DFT results

crystal & space group & method & remark & result \\
\hline
K2TlPuCl6 & P21/c & r2SCAN+U & - & unit cell volume (Z = 2) 651.2 Å³; volume per atom 32.56 Å³ \\
Al4PAsSb2 & Pmm2 & HSE06 & - & unit cell volume 202.3 Å³; number of formula units Z 1 \\
CdPbC4N4S4 & C2 & HSE06 & - & unit cell volume (Z = 2) 622.6 Å³ \\
VFeCoGa & P4_222 & r²SCAN & doubtful: the cells may be in different spin or electronic states, so their differences needn't come from the stated change & unit cell volume 191.1 Å³; number of atoms in the cell 16 \\
Ga4AlAsP4 & Imm2 & PET-OMAD-S (machine-learned potential) & - & unit cell volume 413.5 Å³; number of formula units Z 2; volume per atom 20.67 Å³ \\
SnSi6 & P-3m1 & r²SCAN & - & unit cell volume (Z = 11) 1643 Å³; volume per atom 21.34 Å³ \\
HfNb2TiO8 & Imm2 & MACE-MPA-0 (machine-learned potential) & - & unit cell volume 289.3 Å³; number of formula units Z 2 \\
Ge4Se2STe & Cmmm & GGA-PBEsol & - & unit cell volume 349.7 Å³; number of formula units Z 2 \\
Mn2NiZnAl4 & Pmmm & GGA-PBE & - & unit cell volume 106.8 Å³; number of atoms in the cell 8 \\
Li2CrNbV2O8 & C2/c & r2SCAN+U & - & unit cell volume (Z = 4) 596.4 Å³ \\
YSc2 & Cm & r²SCAN & - & unit cell volume 334.0 Å³; number of formula units Z 4 \\
BaTb2O4 & P2_1/m & r²SCAN & - & unit cell volume (70 atoms) 1107 Å³ \\
Li2TlAsBr6 & R-3 & LDA & - & unit cell volume (hexagonal axes, 30 atoms) 835.0 Å³; volume per atom 27.83 Å³ \\
BeSnN2 & Pmc2_1 & r2SCAN+rVV10 & - & unit cell volume 87.60 Å³; number of atoms in the cell 8 \\
V5Ag7O12 & C2 & PBE+U & - & unit cell volume (Z = 2) 591.4 Å³ \\
Si6GeCSn4 & C2 & GGA-PBEsol & - & unit cell volume 539.4 Å³; number of formula units Z 2; volume per atom 22.48 Å³ \\
Au2HgGeS4 & Pmn2_1 & GGA-PBEsol & - & unit cell volume 356.7 Å³; number of formula units Z 2 \\
ZrS2 & P4_2/nmc & GGA-PBE & - & unit cell volume 124.8 Å³; number of formula units Z 2; volume per atom 20.80 Å³ \\
LiCo2F6 & C2 & r2SCAN+U & - & unit cell volume (18 atoms) 189.9 Å³; volume per atom 10.55 Å³ \\
BaCeSb2 & R-3m & r2SCAN+rVV10 & - & unit cell volume (hexagonal axes) 440.6 Å³; number of atoms in the cell 12 \\
Ag4Sn & Ccce & MACE-MPA-0 (machine-learned potential) & - & unit cell volume (20 atoms) 423.4 Å³ \\
Sr2GeTe2S2 & P21/m & r2SCAN+rVV10 & - & unit cell volume (Z = 2) 402.1 Å³ \\
RbIn9As8Te2 & R3m & r2SCAN+rVV10 & - & unit cell volume (hexagonal axes) 1823 Å³; number of atoms in the cell 60 \\
Ti6AgAu & Pm-3 & SG4 & - & unit cell volume (Z = 1) 129.4 Å³ \\